First-principles data

Within r²SCAN, Pd₄Lu₃ (R3̄) is found to have a resistivity times mean free path along worst axis of 23.1 ×10⁻¹⁶ Ω m².

TiRu3O8 (Immm) was studied in r²SCAN, where its resistivity times mean free path along worst axis equals 63.9 ×10⁻¹⁶ Ω m².

Sc₆Si₅ (Ibam) was studied in r²SCAN, where its resistivity times mean free path along worst axis equals 58.9 ×10⁻¹⁶ Ω m².

Hf₂Te₃ (R3̄) was studied in r²SCAN+rVV10, where its resistivity times mean free path along worst axis equals 300 ×10⁻¹⁶ Ω m².

Cu2Ag3 (C2/m) was studied in r²SCAN, where its resistivity times mean free path along worst axis equals 9.59 ×10⁻¹⁶ Ω m².

InPt₄Sr₂As₃ (P4̄m2) was studied in r²SCAN, where its resistivity times mean free path along worst axis equals 25.2 ×10⁻¹⁶ Ω m².

Ti4InSbN2 (P-6m2) was studied in r²SCAN, where its resistivity times mean free path along worst axis equals 35.1 ×10⁻¹⁶ Ω m².

Zn₂Rh₃Ni (Cmmm) was studied in r²SCAN, where its resistivity times mean free path along worst axis equals 12.8 ×10⁻¹⁶ Ω m² and its spin polarisation of current equals 44 %.

Within r²SCAN, ZnPtNiLa (R3m) is found to have a resistivity times mean free path along worst axis of 25.7 ×10⁻¹⁶ Ω m².

Within r²SCAN, CuRhNb (I4mm) is found to have a resistivity times mean free path along worst axis of 12.8 ×10⁻¹⁶ Ω m².

Al₃PdHf₃ (Cmcm) was studied in r²SCAN, where its resistivity times mean free path along worst axis equals 37.9 ×10⁻¹⁶ Ω m².

V₂AsN (P6₃/mmc) was studied in r²SCAN, where its resistivity times mean free path along worst axis equals 17.7 ×10⁻¹⁶ Ω m².

Rh₆Mg₅As (Immm) was studied in r²SCAN, where its resistivity times mean free path along worst axis equals 18.2 ×10⁻¹⁶ Ω m².

Within r²SCAN, GaCuO₂ (I4̄2d) is found to have a resistivity times mean free path along worst axis of 208 ×10⁻¹⁶ Ω m².

InAu₄Ag₃Ba₂ (P4̄m2) was studied in r²SCAN, where its resistivity times mean free path along worst axis equals 44.8 ×10⁻¹⁶ Ω m².

Within r²SCAN, Zn₆RhNi (Fmmm) is found to have a resistivity times mean free path along worst axis of 13.8 ×10⁻¹⁶ Ω m².

La2Ru2Si (C2/c) was studied in r²SCAN, where its resistivity times mean free path along worst axis equals 37.0 ×10⁻¹⁶ Ω m².

Within r²SCAN, Ga₄Pd₃NiLa₂ (P4̄m2) is found to have a resistivity times mean free path along worst axis of 32.8 ×10⁻¹⁶ Ω m².

Within r²SCAN, Au₃Pd₂ (Cmcm) is found to have a resistivity times mean free path along worst axis of 16.7 ×10⁻¹⁶ Ω m².

Ba3ZnAl4 (Pmmn) was studied in r²SCAN, where its resistivity times mean free path along worst axis equals 107 ×10⁻¹⁶ Ω m².

Within r²SCAN, AuHoGe (P6₃mc) is found to have a resistivity times mean free path along worst axis of 271 ×10⁻¹⁶ Ω m².

Within r²SCAN, Pb₄CdRb₃ (Pmmn) is found to have a resistivity times mean free path along worst axis of 353 ×10⁻¹⁶ Ω m².

Within r²SCAN, Ag₇O₁₁N (Fmm2) is found to have a resistivity times mean free path along worst axis of 30.6 ×10⁻¹⁶ Ω m².

Ag2Au3Ga (C2/c) was studied in r²SCAN, where its resistivity times mean free path along worst axis equals 12.7 ×10⁻¹⁶ Ω m².

Within r²SCAN, Mg2Cu9In (R-3m) is found to have a resistivity times mean free path along worst axis of 9.68 ×10⁻¹⁶ Ω m².

Zn₈Au₆Cu (R3̄) was studied in r²SCAN, where its resistivity times mean free path along worst axis equals 11.9 ×10⁻¹⁶ Ω m².

Within r²SCAN, Y4CoRu (C2/c) is found to have a resistivity times mean free path along worst axis of 41.1 ×10⁻¹⁶ Ω m² and a spin polarisation of current of -19 %.

Within r²SCAN, Au₃Pd₂Ca₄ (P3̄m1) is found to have a resistivity times mean free path along worst axis of 22.8 ×10⁻¹⁶ Ω m².

Within r²SCAN, Sn₄V₆Sc (R3̄m) is found to have a resistivity times mean free path along worst axis of 45.2 ×10⁻¹⁶ Ω m².

Zr₃GeC₂ (P6₃/mmc) was studied in r²SCAN, where its resistivity times mean free path along worst axis equals 19.2 ×10⁻¹⁶ Ω m².

Within r²SCAN+rVV10, SnCrSe₄ (C2/m) is found to have a resistivity times mean free path along worst axis of 82.9 ×10⁻¹⁶ Ω m².

In₄La₃Si (I4/mcm) was studied in r²SCAN, where its resistivity times mean free path along worst axis equals 31.6 ×10⁻¹⁶ Ω m².